DFT results

HfAgAuZn (F-43m, #216)
functional: DFT-r2SCAN
E_above_hull: 114 meV atom⁻¹
cohesion energy: 3.77 eV atom⁻¹
Fermi-level density of states: 0.40 per eV per atom
Sommerfeld constant without mass enhancement: 3.76 mJ/(mol K²)
calculated density: 13.22 g/cm3
E_form (SOC): -0.254 eV atom⁻¹

RbTiBr3 (P63/mmc)
functional: PBEsol+DMFT
Sommerfeld parameter γ: 63.70 mJ/(mol K²)

VSnS2Se2 (P-3m1, #164)
functional: PBEsol+DMFT
Sommerfeld parameter γ: 26.292 mJ/(mol K²)

La8P3OSe4 (R-3m, #166)
functional: r²SCAN+rVV10
E_above_hull: 72 meV atom⁻¹
cohesion energy: 5.84 eV atom⁻¹
Fermi-level density of states: 0.38 per eV per atom
Sommerfeld constant without mass enhancement: 14.4 mJ/(mol K²)
calculated density: 6.02 g/cm3

SnH5C2PO3 (Cc, #9)
functional: r²SCAN+rVV10
S_vib at 50 K: 23 J/(mol K)
S_vib at 100 K: 59 J/(mol K)
S_vib at 200 K: 121 J/(mol K)
S_vib at 298 K: 172 J/(mol K)
S_vib at 600 K: 292 J/(mol K)
S_vib at 1000 K: 406 J/(mol K)

HfV3B4 (Pmm2, #25)
functional: DFT-r2SCAN
E_above_hull: 80 meV atom⁻¹
cohesion energy: 6.46 eV atom⁻¹
Fermi-level density of states: 0.29 per eV per atom
Sommerfeld constant without mass enhancement: 5.52 mJ/(mol K²)
calculated density: 7.80 g/cm3
E_form (SOC): -0.820 eV atom⁻¹

FeAlSi (Fddd)
functional: r²SCAN+DMFT at 600 K with a fixed double counting
magnetic-ion share of the DMFT DOS at the gap edge where that share is smaller (0 if gapless or if a wide band sets the gap): 0.00 %
electronic heat capacity coefficient by DMFT: 15 mJ/(mol K²)

Ta5VPtSb (Pmm2, #25)
functional: PBEsol+DMFT
Sommerfeld parameter γ: 43.304 mJ/(mol K²)

MgP2N4 (R-3, #148)
functional: a learned potential, quasi-harmonic to first order, at constant pressure, without any electrons' part, on a structure that the potential relaxed and DFT didn't
heat capacity at constant pressure at 300 K by a learned potential: 97.3 J/(mol K)

TiGeMoO6 (P-31c)
functional: r²SCAN+U
constant-volume heat capacity at 50 K: 13.5 J/(mol K)
constant-volume heat capacity at 100 K: 51.3 J/(mol K)
constant-volume heat capacity at 200 K: 124.2 J/(mol K)
constant-volume heat capacity at 298 K: 164.7 J/(mol K)
constant-volume heat capacity at 600 K: 206.1 J/(mol K)
constant-volume heat capacity at 1000 K: 217.8 J/(mol K)

amorphous Zr60B26Ta14
functional: DFT-r2SCAN
remark: a learned potential made the glass
S_vib(300 K): 3.70 k_B per atom
vibrational zero-point energy: 43.3 meV atom⁻¹

ZrTa2Ga2 (P4/mbm, #127)
functional: DFT-r2SCAN
E_above_hull: 110 meV atom⁻¹
cohesion energy: 5.83 eV atom⁻¹
Fermi-level density of states: 0.54 per eV per atom
Sommerfeld constant without mass enhancement: 6.35 mJ/(mol K²)
calculated density: 11.29 g/cm3
E_form (SOC): -0.371 eV atom⁻¹

Rh5CuGa6 (Immm, #71)
functional: DFT-r2SCAN
E_above_hull: 50 meV atom⁻¹
cohesion energy: 4.60 eV atom⁻¹
Fermi-level density of states: 0.37 per eV per atom
Sommerfeld constant without mass enhancement: 10.4 mJ/(mol K²)
calculated density: 10.2 g/cm3

Y2ScRu3 (Cmmm, #65)
functional: DFT-r2SCAN
E_above_hull: 49 meV atom⁻¹
cohesion energy: 5.55 eV atom⁻¹
Fermi-level density of states: 0.68 per eV per atom
Sommerfeld constant without mass enhancement: 9.66 mJ/(mol K²)
calculated density: 7.90 g/cm3

ZrPdHg2 (P4/mmm, #123)
functional: PBEsol+DMFT
Sommerfeld parameter γ: 8.604 mJ/(mol K²)

Zr2NbPt (P4/mmm, #123)
functional: DFT-r2SCAN
E_above_hull: 64 meV atom⁻¹
cohesion energy: 6.43 eV atom⁻¹
Fermi-level density of states: 0.75 per eV per atom
Sommerfeld constant without mass enhancement: 7.08 mJ/(mol K²)
calculated density: 10.14 g/cm3
E_form (SOC): -0.547 eV atom⁻¹